First-principles data

monoclinic molybdenum phosphide MoP4 in #15
functional: DFT (r2SCAN)
Mo 4d projected DOS at the Fermi level (states/eV per Mo atom): 0.16
P 3p projected DOS at the Fermi level (states/eV per P atom): 0.023

monoclinic Sb2 Sc6 Se1 Te3 in #12
functional: DFT (r2SCAN)
Sc 3d projected DOS at the Fermi level (states/eV per Sc atom): 0.85
Sb 5s projected DOS at the Fermi level (states/eV per Sb atom): 0.005
Sb 5p projected DOS at the Fermi level (states/eV per Sb atom): 0.050
Te 5s projected DOS at the Fermi level (states/eV per Te atom): 0.003
Te 5p projected DOS at the Fermi level (states/eV per Te atom): 0.057
Se 4p projected DOS at the Fermi level (states/eV per Se atom): 0.025

orthorhombic Cr3Rh3Ir2 intermetallic in #71
functional: DFT (r2SCAN)
Cr 3d projected DOS at the Fermi level (states/eV per Cr atom): 0.74
Rh 4d projected DOS at the Fermi level (states/eV per Rh atom): 0.61
Ir 5d projected DOS at the Fermi level (states/eV per Ir atom): 0.78

Sc8Ge3AsTe4 in R-3m
functional: DFT (r2SCAN)
Sc 3d projected DOS at the Fermi level (states/eV per Sc atom): 0.33
Ge 4s projected DOS at the Fermi level (states/eV per Ge atom): 0.001
Ge 4p projected DOS at the Fermi level (states/eV per Ge atom): 0.066
As 4s projected DOS at the Fermi level (states/eV per As atom): 0.001
As 4p projected DOS at the Fermi level (states/eV per As atom): 0.032
Te 5s projected DOS at the Fermi level (states/eV per Te atom): 0.001

orthorhombic magnesium nickel silicide Mg2Ni4Si3 in #64
functional: DFT (r2SCAN)
Ni 3d projected DOS at the Fermi level (states/eV per Ni atom): 0.40
Si 3p projected DOS at the Fermi level (states/eV per Si atom): 0.39

ZrVGe in I4/mmm
functional: DFT (r2SCAN)
Zr 4d projected DOS at the Fermi level (states/eV per Zr atom): 0.38
V 3d projected DOS at the Fermi level (states/eV per V atom): 0.51
Ge 4s projected DOS at the Fermi level (states/eV per Ge atom): 0.002
Ge 4p projected DOS at the Fermi level (states/eV per Ge atom): 0.075

orthorhombic La2InGa3 intermetallic in #69
functional: DFT (r2SCAN)
La 5d projected DOS at the Fermi level (states/eV per La atom): 0.87
La 4f projected DOS at the Fermi level (states/eV per La atom): 0.061
In 5s projected DOS at the Fermi level (states/eV per In atom): 0.010
In 5p projected DOS at the Fermi level (states/eV per In atom): 0.19
Ga 4s projected DOS at the Fermi level (states/eV per Ga atom): 0.009
Ga 4p projected DOS at the Fermi level (states/eV per Ga atom): 0.20

tetragonal lanthanum zinc gallium germanide La2Zn4GaGe3 in #115
functional: DFT (r2SCAN)
La 5d projected DOS at the Fermi level (states/eV per La atom): 0.30
La 4f projected DOS at the Fermi level (states/eV per La atom): 0.081
Zn 3d projected DOS at the Fermi level (states/eV per Zn atom): 0.006
Ga 4s projected DOS at the Fermi level (states/eV per Ga atom): 0.039
Ga 4p projected DOS at the Fermi level (states/eV per Ga atom): 0.24
Ge 4s projected DOS at the Fermi level (states/eV per Ge atom): 0.030

tetragonal calcium lanthanum indium oxide Ca2LaInO in #123
functional: DFT (r2SCAN)
Ca 3d projected DOS at the Fermi level (states/eV per Ca atom): 0.16
La 5d projected DOS at the Fermi level (states/eV per La atom): 0.26
La 4f projected DOS at the Fermi level (states/eV per La atom): 0.022
In 5s projected DOS at the Fermi level (states/eV per In atom): 0.001
In 5p projected DOS at the Fermi level (states/eV per In atom): 0.081
O 2p projected DOS at the Fermi level (states/eV per O atom): 0.001

La3PtSe2 in Immm
functional: r2SCAN+rVV10
La 5d projected DOS at the Fermi level (states/eV per La atom): 1.18
La 4f projected DOS at the Fermi level (states/eV per La atom): 0.11
Pt 5d projected DOS at the Fermi level (states/eV per Pt atom): 0.16
Se 4p projected DOS at the Fermi level (states/eV per Se atom): 0.077

tetragonal V4PdPt5 intermetallic in #123
functional: DFT (r2SCAN)
V 3d projected DOS at the Fermi level (states/eV per V atom): 1.05
Pd 4d projected DOS at the Fermi level (states/eV per Pd atom): 0.53
Pt 5d projected DOS at the Fermi level (states/eV per Pt atom): 0.28

Mg3IrGa3 in C2/m
functional: DFT (r2SCAN)
Ir 5d projected DOS at the Fermi level (states/eV per Ir atom): 0.40
Ga 4s projected DOS at the Fermi level (states/eV per Ga atom): 0.055
Ga 4p projected DOS at the Fermi level (states/eV per Ga atom): 0.46

monoclinic Mg2CuAuBi2 intermetallic in #6
functional: DFT (r2SCAN)
Cu 3d projected DOS at the Fermi level (states/eV per Cu atom): 0.054
Au 5d projected DOS at the Fermi level (states/eV per Au atom): 0.043
Bi 6s projected DOS at the Fermi level (states/eV per Bi atom): 0.019
Bi 6p projected DOS at the Fermi level (states/eV per Bi atom): 0.18

ZrTi2CuN in P4/mmm
functional: DFT (r2SCAN)
Zr 4d projected DOS at the Fermi level (states/eV per Zr atom): 0.54
Ti 3d projected DOS at the Fermi level (states/eV per Ti atom): 0.80
Cu 3d projected DOS at the Fermi level (states/eV per Cu atom): 0.12
N 2p projected DOS at the Fermi level (states/eV per N atom): 0.030

cubic barium yttrium bismuth oxide Ba4YBi3O12 in #229
functional: DFT (r2SCAN)
Ba 5d projected DOS at the Fermi level (states/eV per Ba atom): 0.002
Y 4d projected DOS at the Fermi level (states/eV per Y atom): 0.15
Bi 6s projected DOS at the Fermi level (states/eV per Bi atom): 0.33
Bi 6p projected DOS at the Fermi level (states/eV per Bi atom): 0.052
O 2p projected DOS at the Fermi level (states/eV per O atom): 0.19

orthorhombic samarium ytterbium selenide SmYbSe3 in #63
functional: r2SCAN+rVV10
Sm 5d projected DOS at the Fermi level (states/eV per Sm atom): 0.017
Yb 5d projected DOS at the Fermi level (states/eV per Yb atom): 0.021
Yb 4f projected DOS at the Fermi level (states/eV per Yb atom): 1.26
Se 4p projected DOS at the Fermi level (states/eV per Se atom): 0.12

tetragonal Mn1 O1 Sb1 in #129
functional: r2SCAN+rVV10
Mn 3d projected DOS at the Fermi level (states/eV per Mn atom): 0.21
Sb 5s projected DOS at the Fermi level (states/eV per Sb atom): 0.039
Sb 5p projected DOS at the Fermi level (states/eV per Sb atom): 0.37
O 2p projected DOS at the Fermi level (states/eV per O atom): 0.12

orthorhombic Pd4Cu4Au3 intermetallic in #71
functional: DFT (r2SCAN)
Pd 4d projected DOS at the Fermi level (states/eV per Pd atom): 0.26
Cu 3d projected DOS at the Fermi level (states/eV per Cu atom): 0.11
Au 5d projected DOS at the Fermi level (states/eV per Au atom): 0.090

orthorhombic scandium phosphide Sc3P2 in #62
functional: DFT (r2SCAN)
Sc 3d projected DOS at the Fermi level (states/eV per Sc atom): 0.99
P 3p projected DOS at the Fermi level (states/eV per P atom): 0.076

CuMgO2 in Cmmm
functional: r2SCAN+U
Cu 3d projected DOS at the Fermi level (states/eV per Cu atom): 0.30
O 2p projected DOS at the Fermi level (states/eV per O atom): 0.28

monoclinic Ag5 P1 Te6 in #12
functional: r2SCAN+rVV10
Ag 4d projected DOS at the Fermi level (states/eV per Ag atom): 0.15
P 3p projected DOS at the Fermi level (states/eV per P atom): 0.15
Te 5s projected DOS at the Fermi level (states/eV per Te atom): 0.014
Te 5p projected DOS at the Fermi level (states/eV per Te atom): 0.70

monoclinic Ge1 Rh4 Si3 in #6
functional: DFT (r2SCAN)
Rh 4d projected DOS at the Fermi level (states/eV per Rh atom): 0.43
Ge 4s projected DOS at the Fermi level (states/eV per Ge atom): 0.034
Ge 4p projected DOS at the Fermi level (states/eV per Ge atom): 0.16
Si 3p projected DOS at the Fermi level (states/eV per Si atom): 0.14

hexagonal scandium nickel arsenide Sc2NiAs2 in #186
functional: DFT (r2SCAN)
Sc 3d projected DOS at the Fermi level (states/eV per Sc atom): 0.16
Ni 3d projected DOS at the Fermi level (states/eV per Ni atom): 0.13
As 4s projected DOS at the Fermi level (states/eV per As atom): 0.001
As 4p projected DOS at the Fermi level (states/eV per As atom): 0.032

LaUBe26 in F432
functional: DFT (r2SCAN)
La 5d projected DOS at the Fermi level (states/eV per La atom): 0.52
La 4f projected DOS at the Fermi level (states/eV per La atom): 0.040
U 6d projected DOS at the Fermi level (states/eV per U atom): 0.48
U 5f projected DOS at the Fermi level (states/eV per U atom): 1.04